Simulation summary

| Crystal | Symmetry | Functional | Remark | Result |
|---|---|---|---|---|
| B2 AlNi | - | DFT-r2SCAN | - | unit cell volume 23.44 Å³; number of formula units Z 1 |
| TiOF<sub>2</sub> | #123 | MS0 | - | unit cell volume (4 atoms) 56.41 Å³; volume per atom 14.10 Å³ |
| Np<sub>3</sub>CoRb<sub>2</sub>O<sub>12</sub> | #1 | r2SCAN+U | - | cell volume V 312.7 Å³; number of atoms in the cell 18; volume per atom 17.37 Å³ |
| Ru3O4 | P2/m | DFT-r2SCAN | - | cell volume V 841.6 Å³; number of atoms in the cell 77 |
| massicot (PbO) | - | r2SCAN+rVV10 | - | cell volume (Z = 4) 153.9 Å³ |
| In3GaPAs2Sb | Pm | MACE-MPA-0 (machine-learned potential) | - | cell volume (8 atoms) 230.0 Å³ |
| chalcopyrite ZnGeSb<sub>2</sub> | - | PET-OMAD-S (machine-learned potential) | - | unit cell volume (Z = 4) 449.6 Å³ |
| LuN<sub>2</sub> | #225 | DFT-PBEsol | - | cell volume 149.2 Å³; number of formula units Z 4; volume per atom 12.43 Å³ |
| ZrSe | #194 | DFT-r2SCAN | - | cell volume V (Z = 2) 79.88 Å³; volume per atom 19.97 Å³ |
| ZrMgO<sub>3</sub> | #167 | DFT (LDA) | - | unit cell volume (hexagonal axes, 30 atoms) 351.7 Å³; volume per atom 11.72 Å³ |
| Ag<sub>4</sub>LiNaK<sub>2</sub>I<sub>8</sub> | #16 | PET-OMAD-S+D3(BJ) (machine-learned potential) | - | unit cell volume 504.6 Å³; number of formula units Z 1 |
| PbMgS<sub>2</sub> | #123 | DFT (LDA) | - | volume of the conventional unit cell (Z = 1) 85.96 Å³ |
| Ni₄MnY₂As₃ | #115 | SevenNet-l3i5 (machine-learned potential) | - | volume of the conventional unit cell (10 atoms) 158.2 Å³ |
| VTiO<sub>4</sub> | #15 | SevenNet-0 (machine-learned potential) | - | unit cell volume (48 atoms) 507.2 Å³ |
| hexagonal GaInO<sub>3</sub> | #194 | revTPSS | - | unit cell volume 117.2 Å³; number of formula units Z 2 |
| Ti<sub>3</sub>C<sub>2</sub>N | #139 | DFT-PBEsol | - | unit cell volume 116.2 Å³; number of formula units Z 2 |
| Ga<sub>3</sub>AsTe<sub>3</sub> | #8 | r2SCAN+rVV10 | - | unit cell volume (Z = 2) 396.3 Å³; volume per atom 28.31 Å³ |
| AlPt<sub>4</sub>Si | #141 | DFT-r2SCAN | - | volume of the unit cell 375.6 Å³; number of atoms in the cell 24; volume per atom 15.65 Å³ |
| SnSe | #186 | rev-vdW-DF2 | - | cell volume V (4 atoms) 136.8 Å³ |
| ordered Zr<sub>0.5</sub>Hf<sub>0.5</sub>O<sub>2</sub> | #166 | DFT (LDA) | - | conventional cell volume (hexagonal axes) 188.4 Å³; number of atoms in the cell 18 |
| Al<sub>3</sub>Ga<sub>2</sub>P<sub>5</sub> | #160 | DFT-PBEsol | - | volume of the conventional unit cell (hexagonal axes) 609.8 Å³; number of formula units Z 3; volume per atom 20.33 Å³ |
| Tl<sub>2</sub>TeBr<sub>6</sub> | #128 | DFT-HSE06 | - | unit cell volume (Z = 2) 639.2 Å³ |
| MoTaBa<sub>2</sub>O<sub>6</sub> | #225 | DFT-HSE06 | - | volume of the conventional unit cell (40 atoms) 549.2 Å³ |
| InLi<sub>2</sub>Sb | #123 | PET-OMat-S (machine-learned potential) | - | volume of the unit cell 82.17 Å³; number of atoms in the cell 4 |
| NaLaZr2O6 | R3 | DFT-HSE06 | - | unit cell volume (hexagonal axes) 405.9 Å³; number of formula units Z 3 |
| TaAgS<sub>3</sub> | #63 | MACE-MPA-0 (machine-learned potential) | - | conventional cell volume (20 atoms) 377.8 Å³ |
| In<sub>3</sub>Mg | #221 | DFT-PBE | - | conventional cell volume (4 atoms) 100.2 Å³ |
| ordered Sn<sub>0.25</sub>Ge<sub>0.75</sub>Te | #8 | DFT-PBEsol | - | cell volume V 435.4 Å³; number of atoms in the cell 16 |
| Au<sub>3</sub>Ca<sub>3</sub>PSb<sub>2</sub> | #174 | DFT-PBEsol | - | volume of the unit cell (Z = 1) 197.3 Å³ |
| AuTa<sub>5</sub> | #65 | EAM (force field) | doubtful: it relaxed to a cell whose proportions differ from the given one's by over 8% | volume of the conventional unit cell (Z = 2) 219.7 Å³ |
| NiSiP | #216 | DFT-PBEsol | - | volume of the unit cell 161.9 Å³; number of formula units Z 4 |
| LiYB | Cmcm | DFT-r2SCAN | - | unit-cell volume (Z = 4) 230.0 Å³; volume per atom 19.17 Å³ |